When molybdenum(VI) oxide (MoO3) (#7) is calculated with r2SCAN (remark: signs depend on the cell's orientation), the SHG coefficient d11 is 48.8 pm/V, the SHG coefficient d33 is -40.6 pm/V, the SHG coefficient d32 is -32.3 pm/V, the SHG coefficient d12 is 4.02 pm/V, the SHG coefficient d31 is -1.40 pm/V and the SHG coefficient d13 is 1.37 pm/V.

When ReWS3Se (#156) is calculated with rVV10, the near-Fermi-level density of states (DOS, window half-width ≈ 0.2 eV) is 0.485 states/eV per atom, the G_VRH is 31.16 GPa, the Hill Young's modulus EH is 77.82 GPa, the elastic stiffness coefficient c11 is 164.1 GPa, the elastic stiffness coefficient c12 is 24.80 GPa and the elastic stiffness coefficient c13 is 23.20 GPa.

We ran r2SCAN + SOC on electrons in Ga4GeSb2Te (I-42m) (remark: The undoped crystal's own electrons and holes change the coefficient by 10 μV/K or more up to 10¹⁸ per cm³ at 600 K and up to 10¹⁹ at 900 K, and the second set's often at heavier doping and lower temperature too. Those values hang on the gap, and on giving electrons and holes the same relaxation time. r2SCAN usually makes a gap too narrow. HSE06 gives these bands a gap of 0.74 eV) and found that its maximum S²σ/τ at 300 K for abs(S) ≥ 100 μV/K is 4.2 ×10¹⁰ W/(m K² s), its maximum S²σ/τ at 600 K for abs(S) ≥ 100 μV/K is 18 ×10¹⁰ W/(m K² s) and its maximum S²σ/τ at 900 K for abs(S) ≥ 100 μV/K is 57 ×10¹⁰ W/(m K² s).

We ran r2SCAN on Gd2Ni2In (#65) and found that its formation energy is -0.5 eV/atom.